* wurtzite AlN (#186), C_N–Ca_Al: HSE06 (remark: C_N–Ca_Al(+4) may not be converged; shallow levels aren't counted) most positive stable charge state 4 e
* alpha-quartz GeO2 (#152), Mg_Ge: HSE06 (remark: the host may rearrange around Mg_Ge(+2); shallow levels aren't counted) most positive stable charge state 2 e
* baddeleyite (O2Zr), Sc_Zr–Y_Zr: HSE06 (remark: the host may rearrange around Sc_Zr–Y_Zr(0); shallow levels aren't counted) most positive stable charge state 0 e
* 4H-CSi, defect pair of aluminum at the silicon position and vanadium at the silicon position: HSE06 (remark: shallow levels aren't counted) most positive stable charge state 0 e, min. stable charge state -2 e